| crystal | space group | functional | result |
|---|---|---|---|
| Ta₅Mn₄Pd | P4/mmm | r²SCAN | energy above hull 76 meV/atom; cohesive energy 5.79 eV/atom; states at Fermi level 0.32 per eV per atom; unenhanced Sommerfeld coefficient 7.5 mJ/(mol K²); density 13.99 g/cm³; formation energy with spin-orbit coupling -0.123 eV/atom |
| Hf₄IrPt₃ | Pmm2 | r²SCAN | energy above hull 9 meV/atom; cohesive energy 7.37 eV/atom; states at Fermi level 0.59 per eV per atom; unenhanced Sommerfeld coefficient 11.12 mJ/(mol K²); density 16.75 g/cm³; formation energy with spin-orbit coupling -1.166 eV/atom |
| Sr₂InRhO₆ | Fm3̄m | r²SCAN | energy above hull 37 meV/atom; cohesive energy 4.84 eV/atom; states at Fermi level 0.41 per eV per atom; unenhanced Sommerfeld coefficient 9.7 mJ/(mol K²); density 6.20 g/cm³ |
| Pt₂O₃F₂ | P1̄ | r²SCAN | energy above hull 79 meV/atom; cohesive energy 3.93 eV/atom; states at Fermi level 0.30 per eV per atom; unenhanced Sommerfeld coefficient 4.97 mJ/(mol K²); density 10 g/cm³; formation energy with spin-orbit coupling -0.864 eV/atom |
| Au₈In₂Sb | P1̄ | r²SCAN | energy above hull 52 meV/atom; cohesive energy 3.22 eV/atom; states at Fermi level 0.30 per eV per atom; unenhanced Sommerfeld coefficient 7.7 mJ/(mol K²); density 14.17 g/cm³; formation energy with spin-orbit coupling -0.054 eV/atom |
| Ta₈Nb₃ | C2/m | r²SCAN | energy above hull 7 meV/atom; cohesive energy 7.54 eV/atom; states at Fermi level 1.25 per eV per atom; unenhanced Sommerfeld coefficient 32.3 mJ/(mol K²); density 14.45 g/cm³; formation energy with spin-orbit coupling -0.003 eV/atom |
| Mg₁₆InAl₁₂ | I4̄3m | r²SCAN | energy above hull 29 meV/atom; cohesive energy 2.51 eV/atom; states at Fermi level 0.31 per eV per atom; unenhanced Sommerfeld coefficient 20.9 mJ/(mol K²); density 2.38 g/cm³ |
| Sr2PdAl4Si3 | P-4m2 | r²SCAN | energy above hull 95 meV/atom; cohesive energy 4.02 eV/atom; states at Fermi level 0.22 per eV per atom; unenhanced Sommerfeld coefficient 5.1 mJ/(mol K²); density 3.92 g/cm³ |
| Ni₁₅ZnAl₄ | P4/mmm | r²SCAN | energy above hull 5 meV/atom; cohesive energy 4.64 eV/atom; states at Fermi level 0.52 per eV per atom; unenhanced Sommerfeld coefficient 24.6 mJ/(mol K²); density 7.97 g/cm³ |
| Ta₄VB₆ | Cmmm | r²SCAN | energy above hull 38 meV/atom; cohesive energy 7.52 eV/atom; states at Fermi level 0.29 per eV per atom; unenhanced Sommerfeld coefficient 7.4 mJ/(mol K²); density 12.26 g/cm³; formation energy with spin-orbit coupling -0.825 eV/atom |
| La₄Ga₃Si | Pmm2 | r²SCAN | energy above hull 3 meV/atom; cohesive energy 4.35 eV/atom; states at Fermi level 0.62 per eV per atom; unenhanced Sommerfeld coefficient 11.68 mJ/(mol K²); density 5.97 g/cm³ |
| Cu₂GaSe₃ | Cc | r²SCAN | energy above hull 0.0 meV/atom; cohesive energy 3.50 eV/atom; states at Fermi level 0.47 per eV per atom; unenhanced Sommerfeld coefficient 6.72 mJ/(mol K²); density 5.64 g/cm³ |
| Nb₁₄WPt | Cmmm | r²SCAN | energy above hull 18 meV/atom; cohesive energy 6.60 eV/atom; states at Fermi level 0.90 per eV per atom; unenhanced Sommerfeld coefficient 33.8 mJ/(mol K²); density 9.91 g/cm³; formation energy with spin-orbit coupling -0.114 eV/atom |
| Zr3FeZn | Fmmm | r²SCAN | energy above hull 132 meV/atom; cohesive energy 4.70 eV/atom; states at Fermi level 0.82 per eV per atom; unenhanced Sommerfeld coefficient 9.60 mJ/(mol K²); density 6.82 g/cm³ |
| Yb₃Pd₂Ga₉ | Immm | r²SCAN | energy above hull 0.0 meV/atom; cohesive energy 3.51 eV/atom; states at Fermi level 0.56 per eV per atom; unenhanced Sommerfeld coefficient 18.5 mJ/(mol K²); density 9.00 g/cm³; formation energy with spin-orbit coupling -0.670 eV/atom |
| ordered LaMg₁.₅Zn₀.₅Ni | Cm | r²SCAN | energy above hull 6 meV/atom; cohesive energy 3.22 eV/atom; states at Fermi level 0.56 per eV per atom; unenhanced Sommerfeld coefficient 5.28 mJ/(mol K²); density 5.23 g/cm³ |